cesium nickel fluoride Cs6Ni5F16 (space group Cmce) by r²SCAN+U -> unit cell volume 1929 Å³, number of formula units Z 4
intermetallic Sc2Ni8AlIn (space group Immm) by DFT-PBEsol -> unit cell volume 324.2 Å³, number of formula units Z 2
actinium platinum telluride Ac2PtTe (space group P63/mmc) by r²SCAN+rVV10 -> unit cell volume (Z = 2) 274.4 Å³
NaAu3MnTe4 (space group P-43m) by SevenNet-0 (machine-learned potential) -> unit cell volume 287.8 Å³, number of formula units Z 1, volume per atom 31.98 Å³